Simulation summary

At the HSE06 level, Sn on the Ga site neighboring In on the Ga site in wurtzite GaN (remark: shallow levels aren't counted) shows an only stable charge state of 1 e.

According to HSE06, N on the Se site neighboring Al on the Zn site in cubic ZnSe (remark: shallow levels aren't counted) has an only stable charge state of 0 e.

According to HSE06, Li on the Mg site neighboring F on the O site in B1 MgO (remark: shallow levels aren't counted) has an only stable charge state of 0 e.

According to HSE06, Sb on Ge's site next to Sb on Ge's site in rutile GeO2 (P42/mnm) (remark: shallow levels aren't counted) has an only stable charge state of 2 e.

According to HSE06, Na on Zn's site in zinc-blende ZnS (F-43m) (remark: shallow levels aren't counted) has an only stable charge state of -1 e.

According to HSE06, Sb on the Si site neighboring B on the Ge site in zincblende SiGe (alloy in an ordered configuration) (remark: shallow levels aren't counted) has an only stable charge state of 0 e.

At the HSE06 level, N on P's site next to Zn on Ga's site in zinc-blende GaP (F-43m) (remark: shallow levels aren't counted) shows an only stable charge state of -1 e.

According to HSE06, Be on Ga's site next to interstitial Ga in β-Ga2O3 (C2/m) (remark: Be_Ga–Ga_i(+2) has rearranged away from the named sites; shallow levels aren't counted) has an only stable charge state of 2 e.